Simulation summary

Task: estimate the DFT-HSE06 result for I-42d CdSnP2(100) on I-42d MgGeAs2(001), fit 3 (remark: not checked against measurements).
Answer: VBO (CdSnP2 relative to MgGeAs2) -0.16 eV and CBO (CdSnP2 relative to MgGeAs2) -0.48 eV